Simulation summary

According to r2SCAN+rVV10, monolayer GaS on Co(0001) has a unrelaxed work of separation of 0.858 J/m², a spacing of 2.255 Å, a work function of the contact of 5.095 eV and a change of vacuum level on adding the sheet of -0.920 eV.
At the r²SCAN level, Fe6IrPtTi8 (space group I4/mmm) shows a volume of 13 Å³ per atom.
At the r²SCAN level, LaZnPO (space group P4/nmm) shows a lattice thermal conductivity along a at 300 K by the Boltzmann equation in r2SCAN of 10.04 W/(m K), a lattice thermal conductivity along b at 300 K by the Boltzmann equation in r2SCAN of 10.04 W/(m K), a lattice thermal conductivity along c at 300 K by the Boltzmann equation in r2SCAN of 3.73 W/(m K), a free path beyond which half of the heat is carried at 300 K by the Boltzmann equation in r2SCAN of 30.1 nm, a mean lattice thermal conductivity with one isotope of each element at 300 K by the Boltzmann equation in r2SCAN of 8.05 W/(m K) and a share of the heat-carrying phonons' scattering that is by four-phonon collisions at 300 K by the Boltzmann equation in r2SCAN of 6.8 %.
According to r2SCAN+rVV10 shifted to the HSE06 gap, Br3RbTl2 (space group Immm) has a refractive index at long wavelengths of 1.99, an electronic permittivity of 3.95, a refractive index at 589 nm of 2.07, a birefringence at long wavelengths of 0.027, a birefringence at 589 nm of 0.040 and a Abbe number of 16.
According to r²SCAN, the (10-10) hexagonal BaS3V surface (space group P6_3/mmc) (BaS termination above 2 S) has a work function of 4.0 eV.
According to r2SCAN+rVV10, C14H12N4O3S (space group P2_1) has a volume of 9 Å³ per atom.
According to r²SCAN, In2MnPd3 (space group P4/mmm) has an energy of formation of -0.5 eV per atom.
According to r²SCAN, MgTb2 (space group I4/mmm) has an interband ε2 (3 eV) of 9.5 and an interband ε2 (5 eV) of 3.7.
At the r2SCAN with HSE06 band edges level, Sm on Pb's site in Li8PbO6 (space group R-3) (remark: further charges may be stable) shows a zero phonon line (electron capture at charge 0) of 2.61 eV, a relaxation energy (electron capture at charge 0) of 0.82 eV, a mean phonon energy (electron capture at charge 0) of 71 meV, a lower bound on the Huang Rhys factor (electron capture at charge 0) of 11.5, a classical barrier to nonradiative capture (electron capture at charge 0) of 0.97 eV and an emission peak if radiative (electron capture at charge 0) of 1.79 eV.
According to r2SCAN+U, RbHgPuCl6 (space group P-31c) has a volume of 34 Å³ per atom.
According to r2SCAN+rVV10, BiLa2Se (space group R-3m) has a unscreened plasma energy of free electrons of 3.43 eV, a least unscreened plasma energy over polarisations of 3.38 eV, a lowest plasmon of 1.17 eV, a width of clear window above plasmon of 0.00 eV, a sunlight absorbed by an opaque piece of 64 % and a daylight through a 10 nm film of 48 %.
At the r²SCAN level, SrYNi10 (space group Pmmm) shows a magnetisation of 0.31 T and a spin polarisation at Fermi level of -62 %.
According to r²SCAN, NbNi14V (space group P4/mmm) has a plasma frequency of 2.64 eV, a rms Fermi velocity of 1.89 ×10⁵ m/s, a resistivity times mean free path of 17.7 ×10⁻¹⁶ Ω m², a lowest plasma frequency of 2.06 eV, a highest plasma frequency of 2.89 eV and a resistivity times mean free path along best axis of 15.5 ×10⁻¹⁶ Ω m².
At the r²SCAN level, ordered Sn0.1875Ge0.75Si0.0625 (space group R3m) (+0.8% (0001) biaxial strain) shows a strain normal to the (0001) plane of -0.336 %.
At the r²SCAN level, Sr3Zn4 (space group Immm) shows an interband ε2 (3 eV) of 3.0 and an interband ε2 (5 eV) of 3.0.
At the CAM-B3LYP level, C20H24N4O10 (space group P-1) shows a calculated band gap of 5.9 eV.